Calculated properties

formula  symmetry  functional  field gradient Vzz (W) [×10²¹ V/m²]  field gradient's asymmetry (W)
C8H6N2O5W  P-1, triclinic  r²SCAN+rVV10  -2.72  0.76